Simulation summary

InCuSb (F-43m), on the lattice of AgCuSb by r2SCAN meta-GGA → calculated band gap 0.00 eV